Lu15O48TaTcW7 [P1, No. 1]
functional: DFT-r2SCAN
density: 9.62 g/cm³
energy above competing phases: 15 meV/atom

Pb4(CO3)I6·H2O [P21/m, No. 11]
functional: r²SCAN+rVV10
density: 6.58 g/cm³
energy above competing phases: 23 meV/atom
cohesive energy: 3.65 eV/atom

NiPd4Hg3 [P4/mmm]
functional: DFT-r2SCAN
density: 13.79 g/cm³
cohesive energy: 2.95 eV/atom
states at Fermi level: 0.419 per eV per atom

amorphous Ta60Ti40 oxide
functional: r²SCAN+rVV10
remark: a learned potential made the glass
density: 6.531 g/cm³
Young's modulus: 110 GPa
mean coordination of the cations: 5.76
mean bond length: 1.963 Å
formation energy: -3.13 eV/atom

Au2MnAl [Fm-3m]
functional: DFT-r2SCAN
density: 12.25 g/cm³
energy above competing phases: 17 meV/atom
cohesive energy: 3.77 eV/atom
states at Fermi level: 0.36 per eV per atom

S2Se12Si7 [I-4, No. 82]
functional: DFT-r2SCAN
density: 2.18 g/cm³
energy above competing phases: 30 meV/atom
cohesive energy: 3.81 eV/atom

amorphous La40Ta35Al25 oxide
functional: r²SCAN+rVV10
remark: a learned potential made the glass
density: 6.57 g/cm³

GaHfN2 [R-3m, No. 166]
functional: DFT-r2SCAN
density: 8.29 g/cm³
energy above competing phases: 401 meV/atom
cohesive energy: 5.60 eV/atom
states at Fermi level: 0.19 per eV per atom

CoFe2Te3 [Pmmn, No. 59]
functional: DFT-r2SCAN
density: 5.87 g/cm³
energy above competing phases: 49 meV/atom
cohesive energy: 3.58 eV/atom

SrVOF5 [Pbcm]
functional: DFT-r2SCAN
remark: elastically unstable
density: 3.85 g/cm³

As4Co4Cs [Cmmm, No. 65]
functional: DFT-r2SCAN
density: 5.15 g/cm³
energy above competing phases: 28 meV/atom
cohesive energy: 3.72 eV/atom
states at Fermi level: 0.22 per eV per atom

amorphous Ge74Bi20Al6 oxide
functional: r²SCAN+rVV10
remark: a learned potential made the glass
density: 4.77 g/cm³

CaS4Sr3 [Cmmm, No. 65]
functional: DFT-r2SCAN
density: 3.381 g/cm³
mean distance to the nearest neighbour: 2.954 Å
lattice constant a: 8.431 Å
lattice constant b: 11.92 Å
lattice constant c: 4.215 Å
mean distance from the Ca site to its 6 nearest neighbours: 2.929 Å

Ge6NiY2 [Amm2, No. 38]
functional: DFT-r2SCAN
density: 6.494 g/cm³
mean distance to the nearest neighbour: 2.526 Å
lattice constant a: 4.040 Å
lattice constant b: 3.980 Å
lattice constant c: 21.38 Å
mean distance from the Ni site to its 5 nearest neighbours: 2.327 Å

BiSbTe4Tl2 [P2/m, No. 10]
functional: r²SCAN+rVV10
density: 7.63 g/cm³
energy above competing phases: 2 meV/atom
cohesive energy: 2.80 eV/atom

Na4CdP2 [I212121]
functional: r²SCAN+rVV10
density: 2.99 g/cm³
energy above competing phases: 33 meV/atom
cohesive energy: 2.27 eV/atom

In2SnTe3 [P-3m1, No. 164]
functional: r²SCAN+rVV10
density: 6.63 g/cm³
energy above competing phases: 47 meV/atom
cohesive energy: 3.03 eV/atom
states at Fermi level: 0.46 per eV per atom

amorphous aluminum hafnium oxynitride (Hf/(Al+Hf) = 0.45, N/(N+O) = 0.46)
functional: r²SCAN+rVV10
remark: a learned potential made the glass
density: 6.741 g/cm³
Young's modulus: 169.315 GPa
mean coordination of the cations: 4.921
mean bond length: 1.992 Å
formation energy: -2.504 eV/atom

Mo2NiP [I-42m, No. 121]
functional: DFT-r2SCAN
density: 8.73 g/cm³
energy above competing phases: 146 meV/atom
cohesive energy: 5.11 eV/atom
states at Fermi level: 0.77 per eV per atom

amorphous hafnium silicon aluminum oxynitride (Si/(Hf+Si+Al) = 0.26, Al/(Hf+Si+Al) = 0.07, N/(N+O) = 0.18)
functional: r²SCAN+rVV10
remark: a learned potential made the glass
density: 7.592 g/cm³
Young's modulus: 138.462 GPa
mean coordination of the cations: 5.493
mean bond length: 2.016 Å
formation energy: -3.094 eV/atom

Cs2SiTe3 [C2/m, No. 12]
functional: r²SCAN+rVV10
density: 4.28 g/cm³
cohesive energy: 3.14 eV/atom

AlInMgTe4 [I-4, No. 82]
functional: DFT-r2SCAN
density: 4.67 g/cm³
energy above competing phases: -1 meV/atom
cohesive energy: 3.08 eV/atom

hafnium titanate [P4/nmm, No. 129]
functional: DFT-r2SCAN
density: 8.066 g/cm³
mean distance to the nearest neighbour: 2.126 Å
lattice constant a: 3.484 Å
lattice constant c: 9.850 Å
mean distance from the Ti site to its 8 nearest neighbours: 2.113 Å
experimental value: HfTiO4 (Pbcn): density = 7.21 g/cm³

Ga2Pt2Te5 [Pm, No. 6]
functional: r²SCAN+rVV10
density: 7.75 g/cm³
energy above competing phases: 150 meV/atom
cohesive energy: 3.73 eV/atom
states at Fermi level: 0.47 per eV per atom